Computed values

| crystal | space group | case | method | remark | result | lab value |
|---|---|---|---|---|---|---|
| LiIn4Cl5 | I4/m | - | r2SCAN+rVV10 | - | electron density-of-states effective mass 0.29 m_e; electron effective density of states (Nc) at 300 K 3.8e+18 cm^-3; CB1–CB2 separation 0.78 eV; m_h* 1.7 m_e; hole density-of-states effective mass 4.2 m_e; effective density of states for holes at T = 300 K 2.1e+20 cm^-3 | - |
| Zn2Au2La | P4/nmm | - | r²SCAN | elastically unstable | elastic constant C11 119 GPa; elastic constant C12 65.5 GPa; elastic constant C13 91.5 GPa; elastic constant C33 106 GPa; elastic constant C44 13.0 GPa; elastic constant C66 -7.8 GPa | - |
| wurtzite AlN | P6_3mc | Ge–Y complex (Ge(Al)–Y(Al)) | HSE06 | - | metastable (+/0) defect level above the top of the valence band 4.85 eV; metastable (+/0) defect level below the bottom of the conduction band 0.75 eV | - |
| Ga3LaBaO7 | Cmm2 | 300 K | r²SCAN | - | phonon thermal conductivity along the a axis 1.9 W/m-K; b-axis lattice thermal conductivity 1.7 W/m-K; κ_L,c 1.6 W/m-K | - |
| NaPdP2 | C2/c | - | r²SCAN | - | average volume per atom 17 Å³ per atom | - |
| C8H15N3O2S | P-1 | - | r2SCAN+rVV10 shifted to the HSE06 gap | - | refractive index in the long-wavelength limit 1.75; electronic dielectric constant 3.05; index of refraction n for 589 nm light 1.79; long-wavelength Δn 0.295; birefringence value (Δn) at λ = 589 nm 0.342; Abbe number V_d 23 | - |
| Mo3W2V3 | Immm | - | r²SCAN | - | mean Bader charge on vanadium atoms 0.70 e; mean Bader charge on tungsten atoms -0.31 e; mean Bader charge on molybdenum atoms -0.49 e | - |
| Y3N2 | R-3m | - | optB86b-vdW | - | average volume per atom 18 Å³ per atom | - |
| wolframite-type WMgO4 | - | - | PBEsol | - | formation energy from the elements -2.5 eV per atom | formation enthalpy = -345.2 kcal/mol, or -2.495 eV/atom (298 K) |
| Sc4CON2 | R-3m | - | r²SCAN | - | formation energy from the elements -2.1 eV per atom | - |
| Al2Mg2SrN4 | Cm | 600 K | r²SCAN | - | median free path ℓ of the phonons that carry heat 8.3 nm; v_median of heat-carrying phonons 3.6 km/s; median τ of heat-carrying phonons 2.9 ps | - |
| face-centered cubic Xe | - | - | r2SCAN+D3(BJ) | - | average volume per atom 61 Å³ per atom | - |